{"formula": "tetragonal CoGa3GeY", "sg": "I4mm, tetragonal", "xc": "r2SCAN", "Fermi-level density of states [per eV per atom]": 0.25}
{"formula": "tetragonal GaMnPt5", "sg": "P4/mmm, tetragonal", "xc": "r2SCAN", "Fermi-level density of states [per eV per atom]": 0.69}
{"formula": "orthorhombic Au5CrPd6", "sg": "Immm, orthorhombic", "xc": "r2SCAN", "Fermi-level density of states [per eV per atom]": 0.68}
{"formula": "tetragonal MoRhZr6", "sg": "I4/mmm, tetragonal", "xc": "r2SCAN", "Fermi-level density of states [per eV per atom]": 1.03}